First-principles data

crystal & symmetry & functional & remark & total magnetic moment [μB per formula unit] \\
\hline
tetragonal AlAuSnTe4 & I-4, no. 82 & r2SCAN & - & 0.00 \\
monoclinic Ag3ScTe5Zr & P2_1/m, no. 11 & r2SCAN & - & 0.00 \\
orthorhombic Fe2Ge4IrRuSr2 & C222, no. 21 & PBEsol & another spin order may be lower & 2.30 \\
monoclinic Bi2O8SnZn & C2/c, no. 15 & r2SCAN & - & 0.00 \\
orthorhombic As2FeP2 & C222_1, no. 20 & r2SCAN & - & 0.00 \\
rhombohedral CsO3Sb & R-3, no. 148 & r2SCAN+rVV10 & - & 0.00 \\
tetragonal GaLiO2 & P4_12_12, no. 92 & HSE06 & - & 0.00 \\
rhombohedral CuFeO6Zr2 & R3, no. 146 & PBE & another spin order may be lower & 5.0 \\
orthorhombic CuNi6Rh5 & Cmmm, no. 65 & r2SCAN & - & 9.94 \\
trigonal IMgO6Tl & P312, no. 149 & r2SCAN & - & 0.00 \\
Ni4Au & C2/m & PBEsol & doubtful: it relaxed to a cell whose proportions differ from the given one's by over 8%; another spin order may be lower & 2.31 \\
trigonal CaCl6InPu & P-31c, no. 163 & r2SCAN+rVV10 & - & 5.00 \\
tetragonal AlGeNd & I4_1md, no. 109 & r2SCAN & 4f moments left out & 0.00 \\
ScCoPtGa & F-43m & r2SCAN & - & 0.00 \\
Tl2MnSiSe4 & I-42m & WC & - & 0.00 \\
tetragonal AlLiS2 & I-42d, no. 122 & HSE06 & - & 0.00 \\